When Ga2Au2Sr in P4/nmm is calculated with r²SCAN, the electronic density of states N(EF) with SO coupling is 0.41 per eV per atom.
When manganese antimonide (10-10) [P6_3/mmc] on rubidium fluoride (100) [Fm-3m] is calculated with r2SCAN+rVV10 with HSE06 band edges (remark: this method failed a lab check: a barrier's change between two metals on one substrate), the n-type SBH is 4.19 eV and the p-type SBH is 3.55 eV.
When CrSn2O6 in P42/mnm is calculated with r2SCAN+U+rVV10, the ρ_calc is 6.39 g/cm³ and the signed distance to the hull of all other phases (positive above) is 59 meV per atom.
When MgZn2SeTe2 in P3m1 is calculated with PBEsol, the enthalpy of formation is -0.6 eV atom⁻¹.
When a neutral O-site vacancy (V_{O}) in Mo3Sc2O12 in Pbcn (8d (0.09, 0.08, 0.17), O-rich chemical potentials) is calculated with r²SCAN, the unrelaxed E_form is 5.61 eV and the change in net magnetic moment is 0.0 μ_B.
When PdK2Se10 in Pbam is calculated with optB88-vdW, the lattice parameter a is 8.328 Å, the lattice constant b is 16.475 Å and the cell parameter along the c axis is 11.089 Å.
We ran r²SCAN on Zr2CO in R-3m and found that its enthalpy of formation is -2.0 eV atom⁻¹.
We ran r²SCAN on V2FeTe4 in C2/m and found that its electronic density of states N(EF) with SO coupling is 0.30 per eV per atom.
When MgCd2Se3 in Imm2 is calculated with HSE06, the calculated minimum direct band gap is 2.16 eV and the calculated Eg^SOC is 2.04 eV.
When SnZrTe4 in Cmc2_1 is calculated with r2SCAN+SOC (remark: The undoped crystal's own electrons and holes change the coefficient by 10 μV/K or more up to 10¹⁹ per cm³ at 600 K and up to 10²⁰ at 900 K, and the second set's often at heavier doping and lower temperature too. Those values hang on the gap, and on giving electrons and holes the same relaxation time. r2SCAN usually makes a gap too narrow. HSE06 gives these bands a gap of 0.50 eV), the intrinsic Seebeck coefficient at room temperature with DOS scattering is 308 μV/K, the intrinsic Seebeck coefficient at 600 K with DOS scattering is 182 μV/K and the intrinsic Seebeck coefficient at 900 K with DOS scattering is 137 μV/K.
When MgBaO2 in P4/nmm (external pressure of 8 GPa) is calculated with PBEsol, the lowest Γ-point phonon frequency excluding acoustic modes (imaginary reported as negative) is 90.23 cm^-1.
When ScSr2F7 in P2_1/c is calculated with r²SCAN, the constant-volume specific heat (Cv, 298 K) is 0.613 kJ/(kg K).
When ZnAuNi2 in I4/mmm is calculated with HSE06 (remark: doubtful: the average over energy may be far from the value at the Fermi level itself, and can even change the other way), the density of states within about 0.2 eV of the Fermi energy is 0.342 states/eV per atom.
When V2NbGe6 in C222 is calculated with r²SCAN, the V local moment is 0.51 μ_B.
We ran r2SCAN+rVV10 on SnS2 in R-3m (at 300 kelvin) and found that its force from third-order IFCs as % of that from second-order IFCs at classical thermal displacements is 16, its % of heat-carrying phonon scattering from 4ph processes is 4 and its 100 × κC/(κP + κC) is 1.
When PdTeI in P42/mmc is calculated with r2SCAN+rVV10, the magnetization M is 0.0 μB/atom.
We ran r²SCAN on Al4InPt3La2 in P-4m2 and found that its resistivity–mean free path product along the worst axis is 39.1 ×10⁻¹⁶ Ω m².
We ran HSE06 on ordered RaHf0.125Ti0.875O3 in I4mm and found that its calculated energy band gap is 3.3 eV.
We ran r2SCAN+rVV10 on Pd3CuO8 in C2/m and found that its volume is 11 A^3/atom.
When Hg3SSe2 in P31m is calculated with HSE06, the enthalpy of formation is -0.3 eV atom⁻¹.
When ZnPt9Zr2 in P4/mmm is calculated with r²SCAN, the CIE L* is 82, the CIELAB red-green coordinate a* is -1, the CIE 1976 b* coordinate is 0.00 and the CIELAB chroma C* is 1.
When Al6ScCa in P4/mmm is calculated with PBEsol, the density of states within about 0.2 eV of the Fermi energy is 0.349 states/eV per atom.
When Sm4N2S3 in C2/m is calculated with r²SCAN, the average LO phonon energy is 47 meV.
When BiSc4P3 in P6_3/mmc is calculated with r²SCAN, the principal component of the electric field gradient at the bismuth site is -41.1 ×10²¹ V/m², the EFG asymmetry parameter η at the Bi site is 0.00, the magnitude of e²qQ/h at the Bi site is 419 MHz and the highest Bi NQR frequency is 69.9 MHz.